Task: estimate the r2SCAN+U result for Ca2FePdO6 (P21/c, no. 14).
Answer: Ca-site V_zz -2.22 ×10²¹ V/m², η of the EFG at Ca 0.48, Ca quadrupolar coupling constant C_Q (absolute value) 2.19 MHz, highest nuclear quadrupole resonance frequency of calcium 0.459 MHz, Fe-site V_zz -1.19 ×10²¹ V/m² and η of the EFG at Fe 0.33

Q: What does r2SCAN+rVV10 give for Bi2Se2S (R3m, no. 160)?
A: The S-site V_zz is -4.04 ×10²¹ V/m², the η of the EFG at S is 0.00, the S quadrupolar coupling constant C_Q (absolute value) is 6.79 MHz and the highest nuclear quadrupole resonance frequency of sulfur is 3.39 MHz.

Q: What does r2SCAN+U give for MnIn2GaO6 (P1, no. 1)?
A: The Mn-site V_zz is -3.80 ×10²¹ V/m², the η of the EFG at Mn is 0.20, the Mn quadrupolar coupling constant C_Q (absolute value) is 30.3 MHz, the highest nuclear quadrupole resonance frequency of manganese is 9.03 MHz, the Ga-site V_zz is -6.32 ×10²¹ V/m² and the η of the EFG at Ga is 0.26.

Task: estimate the DFT (r2SCAN) result for Ag5In2 (C2/c, no. 15).
Answer: In-site V_zz -4.93 ×10²¹ V/m², η of the EFG at In 0.23, In quadrupolar coupling constant C_Q (absolute value) 92.1 MHz and highest nuclear quadrupole resonance frequency of indium 15.3 MHz